Computed values

formula	symmetry	theory	mean distance from Ti to its 2 nearest neighbours [Å]
Ti₃Nb₂Cr₂	C2/m	r²SCAN	2.647